Computed values

When triclinic CuC₆H₈O₄·2H₂O (P-1) is calculated with r2SCAN+rVV10, the hole mass (at 20° from the normal to the ab plane) is 0.98 m_e, the hole mass (at 16° from [110]) is 5.9 m_e and the hole mass (at 24° from the normal to the bc plane) is 12 m_e. We ran r2SCAN shifted to the HSE06 gap+SOC on tetragonal AgBiOTe (P4/nmm) and found that its refractive index at 589 nm (across c) is 3.77 and its refractive index at 589 nm (along c) is 4.68. When orthorhombic MgZn₃Se₂Te₂ (Amm2) is calculated with PBEsol, the bulk modulus is 52 GPa. When BaHf(AsO4)2 (P-3) is calculated with r2SCAN, the shear modulus is 29.0 GPa, the Young's modulus is 68.4 GPa, the Poisson ratio is 0.18, the density is 5.30 g/cm³, the hydrostatic bulk modulus is 34.6 GPa and the universal anisotropy index is 0.93.